According to PET-OMAD-S (machine-learned potential), MgZn₂HgSe₄ in Ama2, no. 40 has a cell volume V (32 atoms) of 791.6 Å³.
At the PBEsol level, L12 Ni₃Pt in Pm3̄m, no. 221 shows a volume of the unit cell (4 atoms) of 46.78 Å³.